DFT results

Au4MnS4 [I-42m] by MACE-MPA-0 (machine-learned potential) => cell volume 392.1 Å³, number of atoms in the cell 18, volume per atom 21.78 Å³
Nd8Ti8O19Se9 [P4/mmm] by DFT (r2SCAN) => cell volume (44 atoms) 746.2 Å³
Ag3Ir [Pmm2] by PET-OMat-S (machine-learned potential) => cell volume 66.89 Å³, number of formula units Z 1
Zn3MgTe4 [I-42m] by DFT (r2SCAN) => cell volume (16 atoms) 477.4 Å³
Bi4Se3S3 [P2/m] by vdW-DF-C09 => cell volume (10 atoms) 273.7 Å³
(HF)4(ClF) [Cm] by r²SCAN+D4 => cell volume (20 atoms) 320.6 Å³, volume per atom 16.03 Å³
Mg3ZnO4 [P-43m] by DFT (PBE) => cell volume (8 atoms) 97.96 Å³, volume per atom 12.25 Å³
W2SeS3 [P63/mmc] by DFT (r2SCAN) => cell volume 475.0 Å³, number of atoms in the cell 24